U2RuC2 (I4/mmm): calculated and measured properties

Lattice constant c. Calculations give 12.31 Å with DFT-PBEsol. In the lab it is 12.57 Å (filled MoSi2 type).